Bi2CsK3O5 [Cm] | r2SCAN meta-GGA | energy above hull 43 meV/atom | cohesive energy 3.46 eV/atom | density 4.85 g/cm³ | formation energy with spin-orbit coupling -1.405 eV/atom
CmCoH6 [R-3m] | r2SCAN meta-GGA | energy above hull 0.0 meV/atom | cohesive energy 3.19 eV/atom | density 8.38 g/cm³ | net moment 7 μB per formula unit | formation energy with spin-orbit coupling -0.369 eV/atom
K2OsBr6 [I4/mmm] | r²SCAN+rVV10 | energy above hull 5 meV/atom | cohesive energy 3.19 eV/atom | density 4.64 g/cm³ | formation energy with spin-orbit coupling -1.041 eV/atom
Mg3Al7Si4O22 [Amm2] | r2SCAN meta-GGA | energy above hull 52 meV/atom | cohesive energy 6.18 eV/atom | density 3.25 g/cm³
Br2Cs2I2Mg [I4/mmm] | r²SCAN+rVV10 | energy above hull 84 meV/atom | cohesive energy 3.01 eV/atom | density 3.97 g/cm³ | formation energy with spin-orbit coupling -1.682 eV/atom
F5LiPd [C2/c] | r2SCAN meta-GGA | energy above hull 47 meV/atom | cohesive energy 3.35 eV/atom | density 3.72 g/cm³
Cs2AgCuCl4 [Fddd] | r²SCAN+rVV10 | energy above hull 47 meV/atom | cohesive energy 3.23 eV/atom | density 4.03 g/cm³
9R-SZn | r2SCAN meta-GGA | energy above hull 0.0 meV/atom | cohesive energy 3.19 eV/atom | density 4.13 g/cm³ [experimental value: density = 4.13 g/cm³ (matraite (3R), calculated from cell for pure SZn, X-ray); SZn (phase not stated): cohesive energy = 3.18 eV per atom]
Ce2K3Se6U [C2/m] | r²SCAN+rVV10 | energy above hull 0.0 meV/atom | cohesive energy 4.70 eV/atom | density 4.96 g/cm³ | formation energy with spin-orbit coupling -1.883 eV/atom
LaRb2Te4U [P2/m] | r²SCAN+rVV10 | energy above hull 0.0 meV/atom | cohesive energy 4.23 eV/atom | density 5.52 g/cm³ | formation energy with spin-orbit coupling -1.471 eV/atom
O24Sb3Sc11 [P1] | r2SCAN meta-GGA | energy above hull 0.0 meV/atom | cohesive energy 6.41 eV/atom | density 4.77 g/cm³ | formation energy with spin-orbit coupling -3.246 eV/atom
parabrandtite (Ca2Mn(AsO4)2·2H2O) | r²SCAN+U | energy above hull 0.0 meV/atom | density 3.62 g/cm³ [experimental value: density = 3.6 g/cm³ (parabrandtite, calculated from X-ray cell)]
O4Pr2Pt [Cmce] | r2SCAN meta-GGA (remark: 4f levels left out) | energy above hull 11 meV/atom | density 8.57 g/cm³ | formation energy with spin-orbit coupling -2.706 eV/atom
CrF5Tl2 [P4/mmm] | r²SCAN+U | energy above hull 14 meV/atom | density 6.14 g/cm³ | formation energy with spin-orbit coupling -2.472 eV/atom
O11SrV6 [Cc] | r²SCAN+U | energy above hull 6 meV/atom | density 4.95 g/cm³
C15H17CuN5O [P2_1] | r²SCAN+rVV10 | energy above hull 235 meV/atom | cohesive energy 4.81 eV/atom | density 1.65 g/cm³
Cu3LiO6Ru2 [C2/m] | r2SCAN meta-GGA | energy above hull 15 meV/atom | cohesive energy 4.63 eV/atom | density 6.20 g/cm³
Br4Rb2Se [I4/mmm] | r²SCAN+rVV10 | energy above hull 39 meV/atom | cohesive energy 2.68 eV/atom | density 3.69 g/cm³
Cl5Tl2V [P4/mmm] | r²SCAN+U+rVV10 | energy above hull 30 meV/atom | density 4.71 g/cm³ | formation energy with spin-orbit coupling -1.283 eV/atom
LuS3Y [Cmcm] | r2SCAN meta-GGA | energy above hull 12 meV/atom | cohesive energy 5.82 eV/atom | density 5.44 g/cm³
BaCoCsF6 [Imma] | r²SCAN+U | energy above hull 31 meV/atom | density 4.36 g/cm³
K3PbIn3Br8 [R-3m] | r²SCAN+rVV10 | energy above hull 53 meV/atom | cohesive energy 2.96 eV/atom | density 3.87 g/cm³ | formation energy with spin-orbit coupling -1.228 eV/atom
C4H14F5N2Sc [Ibam] | r²SCAN+rVV10 | energy above hull 45 meV/atom | cohesive energy 4.28 eV/atom | density 1.81 g/cm³
AgEuMo2O8 [I-4] | r2SCAN meta-GGA | energy above hull 0.0 meV/atom | cohesive energy 5.45 eV/atom | density 6.08 g/cm³